Simulation summary

According to r2SCAN, Li₆GeSbSeS in I4mm has a hyperbolic bandwidth of 1.29 eV, a CIELAB chroma of 23, a CIE 1976 lightness (L*) of 78, an a* value of -5, a b* color value (+ yellow, − blue) of 23 and a minimum ħω_p over polarizations of 0.67 eV.
At the r2SCAN level, NiSc7Cl12 in R-3 shows a K/μ of 1.49, a compressional wave velocity of 4.55 km/s, a transverse speed of sound of 2.71 km/s, a v_m of 3.00 km/s, a θ_Debye of 313 K and a minimum lattice thermal conductivity of 0.68 W/m-K.
At the r²SCAN+rVV10 level, CsCdPuS3 in Cmcm shows a hole eff. mass (c direction) of 1.9 m_e and an a-axis hole mass m_h,a of 6.4 m_e.
According to HSE06, a substitutional palladium impurity at the aluminum site in D03 Cu₃Al (1/8 substitution) has an average DOS within approximately ±0.4 eV of the Fermi level of 0.216 states/eV per atom.
At the r2SCAN level, LaCuRuGe2 in F222 shows an average DOS within approximately ±0.4 eV of the Fermi level of 0.727 states/eV per atom, a modulus of rigidity (Hill average) of 40.09 GPa, a modulus of elasticity (Hill average) of 106.9 GPa, a Voigt-Reuss-Hill Poisson ratio ν_VRH of 0.334, a polycrystalline longitudinal elastic wave velocity v_l of 4.474 km/s and a v_t (polycrystal) of 2.235 km/s.
According to r²SCAN+U, CrSnTaO6 in P-31c has a maximum integrated spin magnetization within an atomic sphere of 2.50 μB and an E(best non-AM order) − E(best AM order) of -1.4 meV per magnetic atom.
At the r2SCAN level, KYbW2O8 in C2/c shows a spontaneous magnetization of 0.075 T.
According to r²SCAN+rVV10, the Ba₃P₂O₈ (0001) (R3̄m)/K₂Te (111) (Fm3̄m) interface has a work of separation of 0.69 J m-2, a shortest film–substrate distance of 2.87 Å and an interfacial dipole energy of -1.13 eV.
According to r2SCAN, B2 WMo (remark: without LO-TO splitting) has an ω_max(Γ) of 187 cm^-1.
According to r2SCAN, Pt_Au at the Au(001)/GaAs(001) interface (2D concentration of 1.56×10¹⁴ atoms per cm²) (remark: an idealized interface; this method failed its lab check on Si and Ge) has an energy on the substitutional site in the first atomic layer of Au relative to the main interface site of 0.00 eV, an energy change on moving the impurity from the main interface site to a substitutional site in the second atomic layer of Au of 0.39 eV and a relative energy E_rel on an interior Au lattice site (main interface site taken as zero) of 0.34 eV.
According to PBE0, a substitutional fluorine impurity at the oxygen site complexed with a substitutional lanthanum impurity at the hafnium site in HfO₂ in Pca2₁ has a binding energy of the complex for (F_O–La_Hf) (q = +1) formed from F_O (q = +1) + La_Hf (q = 0) (energy cost of separating the pair) of 0.23 eV, a binding energy of the complex for (F_O–La_Hf) (q = 0) formed from F_O (q = +1) + La_Hf (q = -1) (energy cost of separating the pair) of 0.38 eV and a binding energy of the complex for (F_O–La_Hf) (q = -2) formed from F_O (q = -1) + La_Hf (q = -1) (energy cost of separating the pair) of 0.35 eV.
According to r2SCAN, ZrPdZn₂ in Cmcm has a principal EFG component V_zz at the Zr site of 3.31 ×10²¹ V/m², an EFG asymmetry parameter η at the Zr site of 0.30, an absolute value of eQV_zz/h at the zirconium nucleus of 14.1 MHz, a Zr NQR frequency ν_NQR (highest line) of 4.16 MHz, a principal EFG component V_zz at the Pd site of 6.34 ×10²¹ V/m² and an EFG asymmetry parameter η at the Pd site of 0.68.
According to MVS, MgGeO₃ in Pbca ((001) in-plane biaxial strain of -2.25%) (remark: doubtful) has a hole eff. mass (directional harmonic avg.) of 6.005 m_e.
According to r²SCAN+rVV10, Sr₂AlGeAs in P2₁/m has a K/μ of 1.75, a compressional wave velocity of 4.05 km/s, a transverse speed of sound of 2.31 km/s, a v_m of 2.56 km/s, a θ_Debye of 248 K and a minimum lattice thermal conductivity of 0.51 W/m-K.
At the HSE06+D3 level, Sn₈Ge(SCN)₇NSF₈ in Cm shows a calculated fundamental gap including spin–orbit effects of 2.61 eV, a ρ of 3.45 g/cm3 and an energy relative to competing phases of 341 meV/atom.
According to r2SCAN, Ba₄AuN in Cmcm has an average Bader charge of Ba of 0.86 e, an average Bader charge of Au of -1.59 e and an average Bader charge of N of -1.86 e.
According to SOGGA, Rb₂CaMgSb₂ in P4̄m2 has a cell volume per atom of 36.0 Å³ per atom.
At the r²SCAN+rVV10 level, C16H16ClN3O4 in P-1 shows a principal EFG component V_zz at the Cl site of 33.9 ×10²¹ V/m², an EFG asymmetry parameter η at the Cl site of 0.03, an absolute value of eQV_zz/h at the chlorine nucleus of 67.0 MHz and a Cl NQR frequency ν_NQR (highest line) of 33.5 MHz.
According to r²SCAN+rVV10, I41/amd YSi2(001) on P42/mnm FeF2(001) (remark: this method failed a lab check: work of separation) has a work of separation of 0.94 J m-2.
At the r2SCAN level, Cr2CoRh in I4/mmm shows a principal EFG component V_zz at the Cr site of -1.58 ×10²¹ V/m², an EFG asymmetry parameter η at the Cr site of 0.42, an absolute value of eQV_zz/h at the chromium nucleus of 5.74 MHz, a Cr NQR frequency ν_NQR (highest line) of 2.96 MHz, a principal EFG component V_zz at the Co site of 7.07 ×10²¹ V/m² and an EFG asymmetry parameter η at the Co site of 0.32.
At the r2SCAN level, Ta₅GaGe₂ in I4/mcm shows an electronic density of states at the Fermi level N(E_F) of 0.17 per eV per atom.
At the r²SCAN+rVV10 level, the HfTe₂ (0001) (P3̄m1)/SrCN₂ (011̄2) (R3̄m) interface shows a shortest film–substrate distance of 3.26 Å and an interfacial dipole energy of 0.340 eV.
At the r2SCAN level, MnPd₄Sb in C2/m shows an absolute value of the spin moment μ_S at the Mn site (SOC included) of 4.18 μB.
According to r2SCAN, TiRhGa in P6̄2m has a formation enthalpy of -0.81 eV per atom.
At the HSE06 level, a random alloy of CuAl0.625Ga0.375Se2 in I-42d shows a calculated fundamental gap including spin–orbit effects of 1.84 eV and a calculated E_g bowing factor of 0.30 eV.
At the r2SCAN level, Co₄Ni₅Ga in Cmmm shows a largest atomic magnetic moment of 2.02 μB, a spontaneous magnetization of 1.07 T, an absolute value of the spin polarization at E_F of 57 % and a magnetic energy difference ΔE = E_other − E_FM (lowest-energy other order) of 8.5 meV per magnetic atom.
At the SG4 level, Sr₂N₂Cl in C2/c shows an average DOS within approximately ±0.2 eV of the Fermi level of 0.441 states/eV per atom.
According to r2SCAN, LaTiIr in P4/nmm has a magnetic moment of 0.00 μB per atom.
According to r²SCAN+rVV10, antimony-121 Mössbauer spectra of Y₄Sb₂TeSe in P2/m has a mean IS (vs. InSb) of 1.70 mm/s.
At the r²SCAN+rVV10 level, C15H15FN4O4 in P-1 shows an energy above hull (E_hull) of 214 meV/atom, a cohesive energy (E_coh) of 5.00 eV per atom and a ρ of 1.56 g/cm3.
At the r2SCAN level, Li2BaY4Te6 in R3m shows a cell volume per atom of 29.6 Å³ per atom.
At the r2SCAN level, VRu₂Si in Fm3̄m (at a pressure of 10 GPa) (remark: not the ground state) shows a lowest optical phonon frequency at Γ (imaginary shown as negative) of 274.3 cm^-1.